Calculated properties

AlB2-type VB2 (space group P6/mmm) / PBEsol / length of lattice vector a 2.981 Å / c 2.988 Å / ρ 5.242 g/cm³ / ⟨dNN⟩ 1.907 Å / minimum first-shell distance around V 2.279 Å / first-shell V bond distance (max.) 2.279 Å; vs experiment: a = 2.998, c = 3.057 Å (AlB2 type), density 5.1 g/cm³ (AlB2 type, X-ray density)
perovskite caesium cadmium fluoride / r2SCAN+rVV10 / ΔEf -2.78 eV atom⁻¹
O4PbZr (space group P2/c, No. 13) / r2SCAN / ρ 7.64 g/cm³ / cohesive energy per atom 5.63 eV atom⁻¹
As2CuMgSm (space group P3m1, No. 156), temperature: 300 / Boltzmann equation in PET-OMat, on a structure that the potential relaxed and DFT didn't / average lattice thermal conductivity at 300 K from the Boltzmann transport equation with a machine-learned potential 1.26 W/m-K / BTE-calculated κ_latt in the direction of easiest heat flow at 300 K (ML interatomic potential) 1.59 W/m-K / lattice thermal conductivity along the least conductive direction at 300 K (BTE, machine-learned potential) 0.60 W/m-K / lattice thermal conductivity anisotropy ratio κ_max/κ_min at 300 K (BTE, machine-learned potential) 2.65 / isotopically pure mean κL at 300 K (MLIP, BTE) 1.28 W/m-K / MLIP-predicted mean relative line width of the phonon modes at 300 K from the Peierls-Boltzmann equation 6.9 %
zinc-blende InP (space group F-43m), +1% biaxial strain in the (110) plane / PBEsol / longitudinal wave speed cL in a polycrystal 4.729 km s⁻¹ / transverse acoustic velocity vT in polycrystalline form 2.606 km s⁻¹ / Debye temperature derived from elastic moduli 292.8 K; vs experiment: unstrained InP (F-43m): longitudinal speed of sound 5.13 km/s, transverse speed of sound 3.1 km/s; unstrained InP (cubic, F-43m): Debye temperature 420 K (300 K)
NaPS2 (space group R-3m, No. 166) / HSE06 / mean atomic volume 18.3 Å^3/atom
C4GdLa (space group Cmmm, No. 65) / r2SCAN / highest magnetic moment on any atom 6.96 μB / saturation magnetic polarisation Js 0.00 T / modulus of the electron spin polarization P(EF) 0.0 % / E(lowest non-FM order) − E(FM) -12 meV per magnetic atom
Cd2Sb2Sr (space group P-3m1, No. 164) / PET-OMAD-S (machine-learned potential) (remark: without LO-TO splitting) / highest optical phonon frequency at Γ 140 cm-1
N4NbTaZr2 (space group P-6m2, No. 187) / r2SCAN / mean atomic volume 11.3 Å^3/atom
Br4Cs3K (space group Im-3m, No. 229) / PBE (remark: doubtful: the cell and its end members may not have kept one structure) / E_mix (ref. KBr and CsBr, both Pm-3m) 16.73 meV/atom
rock-salt SrSe (space group Fm-3m) / PBEsol / length of lattice vector a 6.195 Å / ρ 4.653 g/cm³ / ⟨dNN⟩ 3.098 Å; vs experiment: a = 6.24 Å (NaCl type), density 4.54 g/cm³
Ge2O6Pb (space group P312, No. 149) / r2SCAN / net magnetic moment μ 0.00 μB/atom